First-principles data

Task: estimate the hybrid DFT (HSE06) result for Pd(001)/GaAs(001) contact with Pt substituted for Pd at the interface (sheet concentration of 1.56×10¹⁴ atoms/cm²) (remark: this method puts another site lower; an idealized interface; the same calculation in r2SCAN failed its lab check on Si and Ge).
Answer: electron barrier 0.82 eV and hole barrier 0.53 eV

Task: estimate the r2SCAN+rVV10 result for PtSn(10-10) [P63/mmc] deposited on Mg(0001) [P63/mmc].
Answer: work of separation 1.60 J/m², shortest distance across 2.74 Å and contact potential 0.663 eV

Q: What does DFT (r2SCAN) give for the copper zinc zirconium selenide Cu2ZnZrSe4 (#121)?
A: The onset of strong absorption (10 per μm) is 1.959 eV, the reflectance at 589 nm is 38.00 %, the refractive index at 589 nm is 4.053, the extinction coefficient at 589 nm is 0.786, the refractive index at 193 nm is 1.639 and the extinction coefficient at 193 nm is 1.505.

Task: estimate the r2SCAN+U result for LaNiO3 (R-3c) (at 300 K).
Answer: median free path (heat carriers) 2.0 nm, median speed (heat carriers) 2.9 km/s and median lifetime (heat carriers) 0.98 ps

When Co2CrAl (Fm-3m) is measured, the saturation moment per atom is 0.325 μB (approximate value, sample possibly site-disordered).
Task: estimate the r2SCAN + spin-orbit coupling result for intermetallic Co2CrAl (#123).
Answer: spin magnetisation 0.82 T

Q: What does DFT (r2SCAN) give for Sr2NiGa7 (P-4m2)?
A: The interband ε2 (0.5 eV) is 56, the interband ε2 (0.75 eV) is 33, the interband ε2 (1 eV) is 22, the interband ε2 (1.25 eV) is 17, the interband ε2 (1.5 eV) is 16 and the interband ε2 (2 eV) is 27.

Task: estimate the DFT (r2SCAN) result for intermetallic BaAg5In7 (#44).
Answer: reflectance (450 nm) 71 %, reflectance (550 nm) 74 %, reflectance (633 nm) 75 % and reflectance (650 nm) 75 %

Q: What does DFT (r2SCAN) give for the scandium hafnium phosphide ScHfP2 (#141)?
A: The mean Bader charge (Sc) is 1.66 e, the mean Bader charge (Hf) is 1.87 e and the mean Bader charge (P) is -1.76 e.

Task: estimate the r2SCAN+rVV10 result for LaYBi (P4/nmm).
Answer: calculated band gap with spin-orbit coupling 0.00 eV

Q: What does r2SCAN+U give for Ba5Mn3O12Cl apatite?
A: The hole mass (in the ab plane) is 19 m_e and the hole mass (along c) is 4.4 m_e.

Task: estimate the r2SCAN+rVV10 with HSE06 band edges result for Sc vacancy in Sc2TeSe2 (Immm) (in the growth that favours it most).
Answer: formation energy with Fermi level in mid gap 1.59 eV

Q: What does r2SCAN+rVV10 with HSE06 band edges give for the MgSe2(110) [Pa-3]/Si(110) [Fd-3m] heterojunction, lattice match 3?
A: The valence offset (film less substrate) is -0.677 eV and the conduction offset (film less substrate) is 0.872 eV.